Calculated properties

Within r2SCAN+SOC, Pd5Au2Cu in I4/mmm is found to have a volume of the conventional unit cell (16 atoms) of 242.2 Å³.
GdDyCu$_2$O$_4$ in P$\bar{3}$m1, trigonal was studied in r²SCAN, where its unit-cell volume equals 125.1 Å³, its number of formula units Z equals 1 and its volume per atom equals 15.64 Å³.
Within r2SCAN+rVV10, Ti$_5$Pd in P4/mmm, tetragonal is found to have a volume of the unit cell of 99.28 Å³, a number of atoms in the cell of 6 and a volume per atom of 16.55 Å³.
Within r²SCAN, Na$_2$YbCl$_4$ in I4/mmm, tetragonal is found to have a conventional cell volume of 409.8 Å³ and a number of formula units Z of 2.